Calculated properties

BaCu3O4 (space group Cmmm), +4.5% uniaxial strain along [001], other dimensions held | DFT-PBEsol | lowest zone-center optical phonon frequency (negative if imaginary): 91.63 1/cm
CaWO4 (space group I41/a) | DFT-r2SCAN | maximum phonon frequency: 929 1/cm | centroid of the phonon DOS: 375 1/cm | Debye temperature from the mean lattice vibrational frequency: 719 K | widest gap in the phonon density of states: 325 1/cm | zero-point energy (ZPE): 69.7 meV/atom | isochoric specific heat capacity (298 K): 0.389 J g⁻¹ K⁻¹ [observed: Debye temperature = 348.1 K (tetragonal, 295 K, from elastic constants, Hill average of measured adiabatic single-crystal elastic constants)]
Pd3TiO5 (space group P2/m) | DFT-HSE06 | theoretical band-gap energy: 0.96 eV
Cs3Nd2TbTe6 (space group C2/m) | r2SCAN+rVV10 | mean atoms-in-molecules (AIM) basin volume for Cs: 40.3 Å³ | mean atoms-in-molecules (AIM) basin volume for Nd: 21.7 Å³ | mean atoms-in-molecules (AIM) basin volume for Tb: 18.8 Å³ | mean atoms-in-molecules (AIM) basin volume for Te: 50.2 Å³
CaS3O10 (space group P21/c) | r2SCAN + spin-orbit coupling | r2SCAN band gap with spin-orbit coupling: 5.98 eV
Ta2NbMoB4 (space group Amm2) | DFT-r2SCAN | modulus of rigidity (G): 218 GPa | Young's modulus E: 526 GPa | Poisson's ratio ν: 0.21 | calculated density: 11.2 g/cm³ | K: 299 GPa | universal anisotropy index (5G_V/GR + KV/KR − 6): 0.09
ZnGa4 (space group P-421c) | DFT-r2SCAN | Zn 3d contribution to N(EF) in states per eV per Zn atom: 0.016 | Ga 4s contribution to N(EF) in states per eV per Ga atom: 0.090 | Ga 4p contribution to N(EF) in states per eV per Ga atom: 0.31
CsCdCmTe3 (space group Cmcm) | r2SCAN+rVV10 | spacing between the uppermost valence band and the next one of like spin: 0.03 eV
C14H13AgF6N5P (space group P-1) | r2SCAN + spin-orbit coupling | valence-band spin splitting Δv: 0.00 meV | valence-band spin-splitting coefficient α: 0.00 eV Å | spin splitting of the conduction band: 0.00 meV | conduction-band spin-splitting coefficient α: 0.00 eV Å
(O2)FeF6 (space group P-1) | r2SCAN+rVV10 | Vzz at the Fe nucleus: -2.31 ×10²¹ V/m² | Vzz at the O nucleus: -16.7 ×10²¹ V/m² | asymmetry parameter of the electric field gradient at O: 0.35 | magnitude of e²qQ/h at the O site: 10.4 MHz | highest nuclear quadrupole resonance frequency of oxygen: 3.03 MHz
Cs2PuCl5 (space group Pnma) | r2SCAN+U | local magnetic moment on Pu: 4.67 μB
SrCdOSe (space group P63mc) | DFT-HSE06 | theoretical minimum direct energy gap: 2.45 eV | theoretical Eg (with SOC): 2.32 eV | theoretical Eg^dir (with SOC): 2.32 eV
Ta2VRu5 (space group Pbam) | DFT-r2SCAN | interband imaginary permittivity ε″ at 3 eV: 34 | interband imaginary permittivity ε″ at 5 eV: 16
SrLa2Fe2O7 (space group I4mm) | r2SCAN+U shifted to the HSE06 gap | static index of refraction (electronic only): 2.17 | electronic contribution to the dielectric constant: 4.70 | refractive index at a wavelength of 589 nm: 2.24 | long-wavelength birefringence: 0.004 | birefringence value (Δn) at λ = 589 nm: 0.001 | Abbe no.: 22
RbNa2H3 (space group Immm) | DFT-PBEsol | bulk elastic modulus: 18 GPa
ZnFe2Se4 (space group C2/m) | DFT-r2SCAN (remark: doubtful: the cell isn't fully relaxed) | average volume per atom: 19.6 Å³/atom